| Crystal | Space group | Case | Method | Remark | Result |
|---|---|---|---|---|---|
| Ba8Rh2Au3 | C2/m | neutral Rh vacancy, Rh-rich | DFT-r2SCAN | - | E_f 0.20 eV |
| RhSi(111) (P213)/WSe2(0001) (P63/mmc) interface | - | - | r2SCAN+rVV10 | this method failed a lab check: work of separation | interfacial work of separation 1.12 J/m² |
| Ca4SiN4 | P21/c | interstitial N | r2SCAN with HSE06 band edges | further charges may be stable | E_c − ε(2+/+) 2.10 eV; ε(0/−) − E_v 1.49 eV; E_c − ε(0/−) 0.98 eV |
| ZnNbO3F | C2/m | at 600 kelvin | DFT-r2SCAN | - | cubic anharmonicity of the forces at classical thermal amplitudes as a percentage of the harmonic term 21; Γ_4ph as a percentage of Γ_total for heat-carrying phonons 17; percentage of lattice thermal conductivity from wave-like tunnelling 24 |
| Hf2SnS4Se2 | P3m1 | - | SevenNet-l3i5+D3(BJ) (machine-learned potential) | - | wavenumber of the lowest-lying optical phonon at the Brillouin zone centre (negative if imaginary) 21.51 cm⁻¹ |
| Pb3ZrTi2O9 | Cm | - | DFT-r2SCAN | signs depend on the cell's orientation | ionic contribution to the electro-optic coefficient r13 -26.9 pm/V; ionic contribution to the electro-optic coefficient r62 -21.7 pm/V; ionic contribution to the electro-optic coefficient r33 18.7 pm/V; ionic contribution to the electro-optic coefficient r53 -17.2 pm/V; ionic contribution to the electro-optic coefficient r11 -16.1 pm/V; ionic contribution to the electro-optic coefficient r42 12.0 pm/V |
| dolomite-type BaSn(BO3)2 | - | at 600 kelvin | DFT-r2SCAN | - | Λ_median of heat-carrying phonons 10 nm; median velocity of the phonons responsible for heat conduction 2.6 km/s; median relaxation time of heat-carrying phonons 3.8 ps |
| MgCuGe | P4/nmm | - | DFT-r2SCAN | - | Cu 3d partial density of states at the Fermi level per eV per Cu atom 0.13; Ge 4s partial density of states at the Fermi level per eV per Ge atom 0.025; Ge 4p partial density of states at the Fermi level per eV per Ge atom 0.57 |
| Sc3RuC4 | C2/m | - | DFT-r2SCAN | - | modulus of rigidity (G) 123 GPa; Young's modulus (Y) 304 GPa; Poisson's ratio ν 0.24; mass per unit volume 5.11 g/cm3; incompressibility K 187 GPa; universal elastic anisotropy index 0.19 |
| KRb3Pt2H4 | P-4m2 | -2.4% [100] uniaxial strain | DFT-r2SCAN | - | volume per atom 25.8 Å³/atom |
| RbTl2TaCl8 | P2/m | - | DFT-HSE06 | - | computed min. direct gap 2.33 eV; computed E_g^SOC 2.25 eV; computed spin-orbit-corrected direct band-gap energy 2.29 eV |
| La3ZnAlSe7 | P63 | - | r2SCAN+rVV10 | - | 5d-projected electron count per La site in the occupied bands 1.8; 4f-projected electron count per La site in the occupied bands 0.2; normalized first moment of the occupied La 4f projected density of states about the VBM -1.33 eV; 3d-projected electron count per Zn site in the occupied bands 10; normalized first moment of the occupied Zn 3d projected density of states about the VBM -6.96 eV; 3p-projected electron count per Al site in the occupied bands 1.7 |